TlNaBr₂ in I4₁/amd, tetragonal
functional: r2SCAN+rVV10
total spin moment: 0.00 μB/formula unit

Pt3B in P6322
functional: r²SCAN
magnetic moment: 0.00 μB per formula unit

Zr9Be8PbSi8Bi in P-3m1
functional: r²SCAN
magnetic moment: 0.00 μB/formula unit

Ge2Mn2O5 in P-3m1
functional: LDA
remark: another spin order may be lower
net magnetic moment: 5.66 μB per formula unit

CrTi₄Ge₃ in P3̄1m, trigonal
functional: r²SCAN
total magnetic moment: 0.74 μB per formula unit

Dy2MoO6 in C2/c
functional: r2SCAN+U
remark: 4f moments left out
magnetic moment per formula unit: 0.00 μB

PtRb₂GeTe₄ in I4/mcm, tetragonal
functional: r2SCANh
total magnetic moment: 0.00 μB/formula unit

CuFeBC in Amm2, orthorhombic
functional: r²SCAN
remark: not the ground state
magnetic moment per formula unit: 1.97 μB

V₂ZrSeS₅ in Cm, monoclinic
functional: HSE06
remark: another spin order may be lower
total magnetic moment per formula unit: 2.00 μB

C₁₀H₁₀CuN₄O₆ in P2₁/c, monoclinic
functional: r2SCAN+rVV10
total magnetic moment: 1.00 μB/formula unit

Ti₂ThSi₂C in P4/mmm, tetragonal
functional: r²SCAN
net magnetic moment: 0.00 μB per formula unit

Al₂Be₃Rh₄Co₂ in I4mm, tetragonal
functional: r²SCAN
net moment per formula unit: 0.00 μB

La2Cu2O5 in P42/m
functional: r²SCAN
net moment per formula unit: 0.00 μB

HgAg₂SiSe₄ in I4̄2m, tetragonal
functional: HSE06
total magnetic moment per formula unit: 0.00 μB

BiPoONF2 in Pmm2
functional: r²SCAN
net moment per formula unit: 0.00 μB

Th₂La₄Cs₂Ge₅Se₇ in P1, triclinic
functional: r²SCAN
magnetic moment: 0.00 μB/formula unit

V₂RbO₅ in Pmmn, orthorhombic
functional: r2SCAN+rVV10
remark: another spin order may be lower
magnetic moment: 1.00 μB per formula unit

Fe(SCN)2 in C2/m
functional: r2SCAN+rVV10
total magnetic moment: 0.00 μB/formula unit

AlAgLa₂ in P4/mmm, tetragonal
functional: r²SCAN
total magnetic moment per formula unit: 0.00 μB

rock-salt barium telluride in Fm3̄m, cubic
functional: HSE06
total magnetic moment: 0.00 μB per formula unit

ReLiCl₆ in C2/m, monoclinic
functional: HISS
remark: other calculations of this phase find no net moment
total magnetic moment per formula unit: 2.0 μB

VTaTe₈ in P422, tetragonal
functional: PBE
remark: another spin order may be lower
total magnetic moment: 0.51 μB/formula unit

TiRhBi3 in Cmmm
functional: r2SCAN+rVV10
magnetic moment: 0.00 μB per formula unit

Fe₂YLuLi₂H₁₂ in P4̄m2, tetragonal
functional: r²SCAN
total moment μ_tot: 0.00 μB per formula unit

FeGeO₆H₆ in P1, triclinic
functional: PBE+D3
remark: D3 may have made this false
net moment: 4.00 μB/formula unit

Pd₃Ni₂Pt₄ in Immm, orthorhombic
functional: MS0
remark: another spin order may be lower
net moment: 3.29 μB/formula unit

Os₂Mg₃P₂ in C2/m, monoclinic
functional: r²SCAN
net magnetic moment: 0.00 μB/formula unit

LiNbO3-type manganese titanate
functional: PBE
net moment per formula unit: 0.00 μB

MgCd3O4 in P-43m
functional: HSE06
magnetic moment per formula unit: 0.00 μB

Ag₂SiO₃ (silver metasilicate) in Cmc2₁, orthorhombic
functional: HSE06+D3
net moment: 0.00 μB/formula unit

OsB₅ in P6/mmm, hexagonal
functional: r²SCAN
total magnetic moment: 0.00 μB/formula unit

hexagonal yttrium orthoaluminate
functional: r²SCAN
net moment per formula unit: 0.00 μB